compound; space group; theory; result
trigonal BaInCr2O8; P-3, trigonal; r2SCAN+U; "avg. Bader charge (Ba) 1.69 e; avg. Bader charge (In) 2.08 e; avg. Bader charge (Cr) 2.15 e; avg. Bader charge (O) -1.01 e"
YSn3Se6; P21/m; r2SCAN+rVV10; "avg. Bader charge (Y) 1.93 e; avg. Bader charge (Sn) 1.10 e; avg. Bader charge (Se) -0.87 e"
monoclinic LiMn3(PO4)3; C2/c, monoclinic; r2SCAN+U; "avg. Bader charge (Li) 0.93 e; avg. Bader charge (Mn) 1.83 e; avg. Bader charge (P) 3.88 e; avg. Bader charge (O) -1.50 e"
Cd2PoSe; P-4m2; r2SCAN+rVV10; "avg. Bader charge (Cd) 0.66 e; avg. Bader charge (Po) -0.50 e; avg. Bader charge (Se) -0.81 e"
triclinic Na3Li3Fe2(CO3)2(PO4)2; P1, triclinic; r2SCAN+U; "avg. Bader charge (Na) 0.89 e; avg. Bader charge (Li) 0.91 e; avg. Bader charge (Fe) 1.51 e; avg. Bader charge (C) 2.34 e; avg. Bader charge (P) 3.87 e; avg. Bader charge (O) -1.49 e"
orthorhombic Ca3Ag4Si4; Immm, orthorhombic; r²SCAN; "avg. Bader charge (Ca) 1.43 e; avg. Bader charge (Ag) -0.59 e; avg. Bader charge (Si) -0.48 e"
orthorhombic Sc2CoNiAl4; Amm2, orthorhombic; r²SCAN; "avg. Bader charge (Sc) 1.53 e; avg. Bader charge (Co) -3.54 e; avg. Bader charge (Ni) -3.26 e; avg. Bader charge (Al) 0.94 e"
orthorhombic Ca2Ni5Ga4; Fmmm, orthorhombic; r²SCAN; "avg. Bader charge (Ca) 1.40 e; avg. Bader charge (Ni) -0.52 e; avg. Bader charge (Ga) -0.05 e"
orthorhombic Mg4NiGa3; Pmm2, orthorhombic; r²SCAN; "avg. Bader charge (Mg) 1.52 e; avg. Bader charge (Ni) -1.73 e; avg. Bader charge (Ga) -1.45 e"
monoclinic La2RhCu; P21/m, monoclinic; r²SCAN; "avg. Bader charge (La) 1.25 e; avg. Bader charge (Rh) -1.57 e; avg. Bader charge (Cu) -0.93 e"
Pd7InBi2; I4/mmm; r²SCAN; "avg. Bader charge (Pd) -0.28 e; avg. Bader charge (In) 0.85 e; avg. Bader charge (Bi) 0.54 e"
tetragonal Zr2NiPdCu2Ga2; P-4m2, tetragonal; r²SCAN; "avg. Bader charge (Zr) 1.56 e; avg. Bader charge (Ni) -0.84 e; avg. Bader charge (Pd) -1.10 e; avg. Bader charge (Cu) -0.48 e; avg. Bader charge (Ga) -0.11 e"
CaZr4S8; C2/m; r²SCAN; "avg. Bader charge (Ca) 1.55 e; avg. Bader charge (Zr) 2.07 e; avg. Bader charge (S) -1.23 e"
triclinic Cr2WF8; P-1, triclinic; r2SCAN+U; "avg. Bader charge (Cr) 1.64 e; avg. Bader charge (W) 2.75 e; avg. Bader charge (F) -0.75 e"
Fr4BiSbCl12; P4/mmm; r2SCAN+rVV10; "avg. Bader charge (Fr) 0.89 e; avg. Bader charge (Bi) 1.71 e; avg. Bader charge (Sb) 2.32 e; avg. Bader charge (Cl) -0.63 e"
monoclinic Ag5Br6; C2/m, monoclinic; r2SCAN+rVV10; "avg. Bader charge (Ag) 0.56 e; avg. Bader charge (Br) -0.47 e"
ZrAl8C7; R-3m; r²SCAN; "avg. Bader charge (Zr) 2.08 e; avg. Bader charge (Al) 2.37 e; avg. Bader charge (C) -3.00 e"
CuCoCrO4; P4122; r2SCAN+U; "avg. Bader charge (Cu) 1.20 e; avg. Bader charge (Co) 1.50 e; avg. Bader charge (Cr) 1.87 e; avg. Bader charge (O) -1.14 e"
orthorhombic Zr3PtAl3; Cmcm, orthorhombic; r²SCAN; avg. Bader charge (Zr) 1.21 e
cubic ZrCoNiIn; F-43m, cubic; r²SCAN; "avg. Bader charge (Zr) 1.46 e; avg. Bader charge (Co) -0.59 e; avg. Bader charge (Ni) -0.82 e; avg. Bader charge (In) -0.05 e"
monoclinic Rb3FeSe4; C2, monoclinic; r2SCAN+rVV10; "avg. Bader charge (Rb) 0.80 e; avg. Bader charge (Fe) 0.99 e; avg. Bader charge (Se) -0.85 e"
orthorhombic CrU2N3; Immm, orthorhombic; r²SCAN; "avg. Bader charge (Cr) 0.95 e; avg. Bader charge (U) 1.99 e; avg. Bader charge (N) -1.65 e"
CrCo5; C2/m; r²SCAN; "avg. Bader charge (Cr) 0.73 e; avg. Bader charge (Co) -0.15 e"
NiIr2Sn4; R-3m; r²SCAN; "avg. Bader charge (Ni) -0.24 e; avg. Bader charge (Ir) -1.22 e; avg. Bader charge (Sn) 0.67 e"